When Cu1 La6 Sb2 [P-62m] is calculated with r2SCAN+rVV10, the magnetic moment is 2.76 μB/formula unit. When RbCdP7 [P-3] is calculated with r2SCAN, the net moment per formula unit is 0.00 μB. When S2 Se1 Ta5 [P4mm] is calculated with r2SCAN+D4, the total spin moment is 0.00 μB/formula unit. We ran r2SCAN on LiYAsH [P-6m2] and found that its net magnetic moment is 0.00 μB per formula unit. We ran r2SCAN on As2 Cr1 Zr1 [P-3m1] and found that its net magnetic moment is 0.00 μB/formula unit. We ran r2SCAN on LaCo4 [I4/mmm] and found that its net magnetic moment is 6.7 μB/formula unit. When Al1 B1 Mg1 O24 Si10 [P1] is calculated with r2SCAN, the magnetic moment is 0.00 μB/formula unit. We ran r2SCAN on Hg2 Mo2 O7 [P2/c] and found that its net moment per formula unit is 0.00 μB. When F9 Ni2 Rb3 Zn1 [P4/mmm] is calculated with PBE+U, the total magnetic moment is 0.00 μB per formula unit. When P4 Th3 [I-43d] is calculated with r2SCAN, the net magnetic moment is 0.00 μB per formula unit. When Co1 Cs1 O2 [I-42d] is calculated with r2SCAN+U, the net moment is 0.00 μB per formula unit. When Co1 Ge2 K3 O7 [C2/c] is calculated with PBE+U (remark: another spin order may be lower), the magnetic moment per formula unit is 4.00 μB. When Cd1 Cu2 In2 S5 [Cm] is calculated with HSE06, the net magnetic moment per formula unit is 0.00 μB. When monoclinic GdNbO4 is calculated with HSEsol (remark: other calculations of this phase find no net moment), the total magnetic moment is 7.00 μB per formula unit. When Pt1 Sn2 Te8 V1 [P-3m1] is calculated with r2SCAN+rVV10 (remark: another spin order may be lower), the magnetic moment is 1.57 μB/formula unit. We ran r2SCAN on Pd3Te4 [C2/m] and found that its magnetic moment is 0.00 μB/formula unit.